DFT results

Q: What does r²SCAN give for Sr<sub>3</sub>Zn<sub>2</sub>Si<sub>3</sub> [Cmcm]?
A: The field gradient Vzz (Zn) is 7.96 ×10²¹ V/m², the field gradient's asymmetry (Zn) is 0.11, the quadrupole coupling size (Zn) is 23.5 MHz and the highest NQR line (Zn) is 7.03 MHz.